Calculated properties

trigonal Ti₃S₂Se₄ (P3̄m1) | r2SCAN+D3(BJ) (remark: without LO-TO splitting) | highest optical phonon frequency at Γ: 371 cm⁻¹
hexagonal LaCuGe (P6̄m2) | r2SCAN | K_0: 83 GPa
MgZnO (Mg content 12.5%)–CdZnO (Cd content 18.75%) heterointerface (substrate: ZnO(0001)) | HSE06 + SOC (remark: this method failed a lab check: barrier for holes) | ΔE_v (Mg₀.₁₂₅Zn₀.₈₇₅O relative to Cd₀.₁₈₇₅Zn₀.₈₁₂₅O): -0.201 eV
monoclinic MgAg₄Ga₄ (C2/m) | r2SCAN | DOS(E_F): 0.33 per eV per atom
orthorhombic LaYO₃(100) with a tetragonal CuGaTe₂(110) overlayer | r2SCAN+rVV10 with HSE06 band edges | ΔE_v (CuGaTe₂ relative to LaYO₃): 2.70 eV | ΔE_c (CuGaTe₂ relative to LaYO₃): -2.46 eV
Tl2HSBr (P21/m), -2% uniaxial strain along [100] | RS-DDH | calculated band-gap energy: 2.65 eV
Li4CrO5 (C2/c) | r2SCAN | heat of formation: -2.07 eV/atom
ZnNiFeF6 (P42nm) | r2SCAN+U and HSE06 | strongest infrared line wavenumber: 417 cm⁻¹ | highest infrared intensity among the vibrational modes: 828 km/mol | total infrared intensity: 2029 km/mol | highest polar longitudinal optical phonon frequency: 535 cm⁻¹
orthorhombic barium metatitanate, Ba 3d core level, reference: barium, in space group 229 | r2SCAN | core-electron binding energy (CEBE) measured from the VB top: 777.27 eV | BE shift: -3.23 eV | core-level shift in the initial-state approximation: -4.99 eV | final-state part of the XPS binding energy shift: 1.75 eV
CrTe2I (C2/m) | HSE06 | calculated band-gap energy: 0.90 eV
monoclinic Ba₂Cu₂Cd₂S₅ (C2/m) | r2SCAN with HSE06 band edges | p-type Fermi-level pinning energy relative to the valence band maximum: -0.08 eV | depth of the n-type pinning level below E_C: 1.13 eV
tetragonal Nb₅VSb₂ (P4̄m2) | r2SCAN | bare plasma frequency ω_pl: 2.17 eV | rms band velocity at the Fermi level: 3.01 ×10⁵ m/s | ρ_0λ product: 33.7 ×10⁻¹⁶ Ω m² | minimum plasma energy ħω_p: 2.06 eV | maximum plasma energy ħω_p: 2.22 eV | resistivity × MFP along the best axis: 33.1 ×10⁻¹⁶ Ω m²
rhombohedral La₅Y₃As₈ (R3̄m) | r2SCAN+rVV10 | DOS(E_F): 0.050 per eV per atom
Ag3Sn4Se8 (C2/m), (111) surface | r2SCAN+rVV10 | surface energy σ: 0.50 J m⁻²
Hf3Rh (Fm-3m) | BEEF-vdW | volume per atom: 19.4 Å³/atom
K2NdErSe4 (P2/m) | r2SCAN+rVV10 | E(VB) − E(VB−1): 0.00 eV
monoclinic Ba₂Sn₃O₈ (C2/m), Sn interstitial | HSE06 | E(1+/0) - E_VBM: 3.82 eV | E_CBM - E(1+/0): 0.04 eV
monoclinic RbTlTe₅ (Cm) | r2SCAN+rVV10 | m_h* along b: 0.20 m_0 | hole effective mass at 4° from the c* axis: 0.44 m_0 | hole effective mass m_h* at 4° from [100]: 0.74 m_0
GaAl3N4 (Cm) | r2SCAN (remark: signs depend on the cell's orientation) | e31: 0.64 C/m2 | e32: -0.29 C/m2 | e33: -0.28 C/m2 | e35: 0.19 C/m2
tetragonal AuAlGeSe₄ (I4̄), temperature: 600, bands: hse06, carriers: holes, doping: 19 | r2SCAN's bands fitted to HSE06's (with spin-orbit coupling) | electronic band gap used (HSE06 hybrid functional, spin-orbit effects included): 1.74 eV
hexagonal Pt₁₃Ag₃ (P6̄m2) | r2SCAN | volume per atom: 15.6 Å³/atom
monoclinic Sr₃ScP₃ (P2₁/c), Tb incorporated on the Sr sublattice, reduced coordinates (0.31, 0.74, 0.79), position 4e | r2SCAN+rVV10 with HSE06 band edges | number of unpaired electrons outside 4f shells in charge state +1: 0.00 | number of unpaired electrons outside 4f shells in charge state 0: 1
orthorhombic HfTi₃N₅ (Cmcm) | PBEsol | shear modulus: 164 GPa | Young's modulus E: 409 GPa
hexagonal tungsten(IV) selenide (WSe₂) (P6̄m2) | r2SCAN+rVV10 | heat of formation: -0.61 eV/atom; vs expt.: WSe2 (P63/mmc): formation enthalpy -185.5 kJ/mol (powder, 298.15 K, fluorine combustion calorimetry)